{"compound": "Zr2InC", "space_group": "R3m", "method": "PBEsol", "Debye temperature ΘD from the average sound velocity [K]": 432.2}
{"compound": "Ta3W3Au2", "space_group": "R-3", "system": "2 + 2 superlattice", "method": "PBEsol", "Debye temperature ΘD from the average sound velocity [K]": 297.0}
{"compound": "Ga₆N₃P₂As", "space_group": "Pmm2", "method": "MACE-MPA-0 (machine-learned potential)", "Debye temperature ΘD from the average sound velocity [K]": 354.9}
{"compound": "In3PSb2", "space_group": "Imm2", "method": "PET-OMat-S (machine-learned potential)", "Debye temperature ΘD from the average sound velocity [K]": 213.5}
{"compound": "V₂WIn", "space_group": "P4/mmm", "method": "r2SCAN", "Debye temperature ΘD from the average sound velocity [K]": 371.2}
{"compound": "ordered Sc₀.₅In₀.₅N", "space_group": "Cmmm", "system": "1/1 SL", "method": "PET-OMat-S (machine-learned potential)", "Debye temperature ΘD from the average sound velocity [K]": 364.5}
{"compound": "Zr₂Nb₂CN", "space_group": "P2/m", "method": "r2SCAN+D3(BJ)", "Debye temperature ΘD from the average sound velocity [K]": 487.7}
{"compound": "Cs₂FeF₅", "space_group": "P4/mmm", "method": "PET-OMat-S (machine-learned potential)", "Debye temperature ΘD from the average sound velocity [K]": 201.8}
{"compound": "CdH₂", "space_group": "Pbcn", "method": "vdW-DF-C09", "Debye temperature ΘD from the average sound velocity [K]": 285.3}
{"compound": "SrBe₂PAs", "space_group": "I4mm", "method": "PBEsol", "Debye temperature ΘD from the average sound velocity [K]": 385.6}
{"compound": "Li2Ga2O3Te", "space_group": "C2", "method": "PBEsol", "Debye temperature ΘD from the average sound velocity [K]": 239.7}
{"compound": "Na₂Al₂STeSe₂", "space_group": "C2", "method": "PBEsol", "Debye temperature ΘD from the average sound velocity [K]": 181.8}
{"compound": "Rb₂ZnCl₂Br₂", "space_group": "I4/mmm", "method": "LDA", "Debye temperature ΘD from the average sound velocity [K]": 169.5}
{"compound": "Al₄SnSiS₂", "space_group": "I-4", "method": "LDA", "Debye temperature ΘD from the average sound velocity [K]": 388.2}
{"compound": "Cu₂CrAlO₄", "space_group": "C2/m", "method": "PET-OMat-S (machine-learned potential)", "Debye temperature ΘD from the average sound velocity [K]": 530.3}
{"compound": "CsUHfTe₅", "space_group": "Pmma", "method": "PET-OMat-S (machine-learned potential)", "Debye temperature ΘD from the average sound velocity [K]": 116.7}